DFT results

We ran r2SCAN+rVV10 on triclinic K2S2SeV [P-1] and found that its potassium 3p occupation number per atom is 6.0, its potassium 3p band centre (filled states only, valence band top at zero) is -13.93 eV, its vanadium 3d occupation number per atom is 3.8, its vanadium 3d band centre (filled states only, valence band top at zero) is -2.58 eV, its selenium 4p occupation number per atom is 4.8 and its selenium 4p band centre (filled states only, valence band top at zero) is -2.19 eV. When orthorhombic Ca-Ir-Zn-Al compound Ca2Ir2ZnAl [Ibam] is calculated with DFT (r2SCAN), the total DOS at the Fermi energy calculated with SOC is 0.28 per eV per atom and the atomization energy per atom with SOC is 4.20 eV atom⁻¹. When Li3Mg2SbS6 [C2/m] is calculated with DFT (r2SCAN), the V_zz(Mg) is 0.168 ×10²¹ V/m², the Mg-site field-gradient asymmetry parameter is 0.73, the magnitude of C_Q(Mg) is 0.810 MHz, the highest Mg NQR frequency is 0.224 MHz, the V_zz(Sb) is 0.78 ×10²¹ V/m² and the Sb-site field-gradient asymmetry parameter is 0.27. We ran r2SCAN+D3(BJ)-ATM on orthorhombic GeMg2O4 [Fddd] and found that its calculated bandgap energy is 3.99 eV. In the lab, GeMg2O4 (spinel, Fd-3m) shows an optical gap of 5.1 eV (film, spectroscopic ellipsometry).